Computed values

- BaPd4Sb12 (Im-3): a learned potential, quasi-harmonic to first order, at constant pressure, on a structure that the potential relaxed and DFT didn't constant-pressure heat capacity at 300 K from a machine-learning potential 418 J/(mol K)
- Hf14Bi (R-3): a learned potential, quasi-harmonic to first order, at constant pressure, on a structure that the potential relaxed and DFT didn't constant-pressure heat capacity at 300 K from a machine-learning potential 369 J/(mol K)
- NaBaTa2O6 (Fm-3m): a learned potential, quasi-harmonic to first order, at constant pressure, on a structure that the potential relaxed and DFT didn't constant-pressure heat capacity at 300 K from a machine-learning potential 203 J/(mol K)
- Li2RhBi (F-43m): a learned potential, quasi-harmonic to first order, at constant pressure, on a structure that the potential relaxed and DFT didn't constant-pressure heat capacity at 300 K from a machine-learning potential 92.0 J/(mol K)
- Hf2O (P-3m1): PET-OMAD, quasi-harmonic to first order, at constant pressure (on a structure that the potential relaxed and DFT didn't) constant-pressure heat capacity at 300 K from a machine-learning potential 69.3 J/(mol K)
- DyMgPb (I4/mmm): PET-OMat, quasi-harmonic to first order, at constant pressure (on a structure that the potential relaxed and DFT didn't) constant-pressure heat capacity at 300 K from a machine-learning potential 73.8 J/(mol K)
- ReRhPt (Pnma): a learned potential, quasi-harmonic to first order, at constant pressure, on a structure that the potential relaxed and DFT didn't constant-pressure heat capacity at 300 K from a machine-learning potential 72.3 J/(mol K)
- MgTcSb (P4/nmm): a learned potential, quasi-harmonic to first order, at constant pressure, on a structure that the potential relaxed and DFT didn't constant-pressure heat capacity at 300 K from a machine-learning potential 70.8 J/(mol K)
- LiNi2Ga3 (Immm): a learned potential, quasi-harmonic to first order, at constant pressure, on a structure that the potential relaxed and DFT didn't constant-pressure heat capacity at 300 K from a machine-learning potential 142.8 J/(mol K)
- niobium tin carbide MAX phase (Nb2SnC): PET-OMAD, quasi-harmonic to first order, at constant pressure (on a structure that the potential relaxed and DFT didn't) constant-pressure heat capacity at 300 K from a machine-learning potential 85.2 J/(mol K)
- Lu3MnPd8Sn4 (Pm-3m): a learned potential, quasi-harmonic to first order, at constant pressure, on a structure that the potential relaxed and DFT didn't constant-pressure heat capacity at 300 K from a machine-learning potential 405 J/(mol K)
- Pd2Cd2In (P4/mbm): PET-OMAD, quasi-harmonic to first order, at constant pressure (on a structure that the potential relaxed and DFT didn't) constant-pressure heat capacity at 300 K from a machine-learning potential 126.5 J/(mol K)
- HgSc2Se4 (Fd-3m): a learned potential, quasi-harmonic to first order, at constant pressure, on a structure that the potential relaxed and DFT didn't constant-pressure heat capacity at 300 K from a machine-learning potential 166.6 J/(mol K)
- Mg2Zn3Si4As9 (C2): a learned potential, quasi-harmonic to first order, at constant pressure, on a structure that the potential relaxed and DFT didn't constant-pressure heat capacity at 300 K from a machine-learning potential 405 J/(mol K)
- Na2Mg3C6Cl8 (P-3m1): a learned potential, quasi-harmonic to first order, at constant pressure, on a structure that the potential relaxed and DFT didn't constant-pressure heat capacity at 300 K from a machine-learning potential 357 J/(mol K)
- Li5Pd4Zn2Ga7 (C2/m): a learned potential, quasi-harmonic to first order, at constant pressure, on a structure that the potential relaxed and DFT didn't constant-pressure heat capacity at 300 K from a machine-learning potential 425 J/(mol K)
- Zr5Ga2Si (Cmcm): PET-MAD, quasi-harmonic to first order, at constant pressure (on a structure that the potential relaxed and DFT didn't) constant-pressure heat capacity at 300 K from a machine-learning potential 188.8 J/(mol K)
- LiVPO4 (P4122): a learned potential, quasi-harmonic to first order, at constant pressure, on a structure that the potential relaxed and DFT didn't constant-pressure heat capacity at 300 K from a machine-learning potential 116.2 J/(mol K)
- Zr2CSb (P63/mmc): a learned potential, quasi-harmonic to first order, at constant pressure, on a structure that the potential relaxed and DFT didn't constant-pressure heat capacity at 300 K from a machine-learning potential 86.8 J/(mol K)
- DyZnSn (P63/mmc): a learned potential, quasi-harmonic to first order, at constant pressure, on a structure that the potential relaxed and DFT didn't constant-pressure heat capacity at 300 K from a machine-learning potential 73.5 J/(mol K)
- Nb3AsTe3 (P63/m): a learned potential, quasi-harmonic to first order, at constant pressure, on a structure that the potential relaxed and DFT didn't constant-pressure heat capacity at 300 K from a machine-learning potential 166.6 J/(mol K)
- MoSbO5F (Cc): PET-OMAD, quasi-harmonic to first order, at constant pressure (on a structure that the potential relaxed and DFT didn't) constant-pressure heat capacity at 300 K from a machine-learning potential 149.6 J/(mol K)
- Ba2BiI (R-3m): a learned potential, quasi-harmonic to first order, at constant pressure, on a structure that the potential relaxed and DFT didn't constant-pressure heat capacity at 300 K from a machine-learning potential 101.2 J/(mol K)
- PrOsC2 (Amm2): PET-OMat, quasi-harmonic to first order, at constant pressure (on a structure that the potential relaxed and DFT didn't) constant-pressure heat capacity at 300 K from a machine-learning potential 78.0 J/(mol K)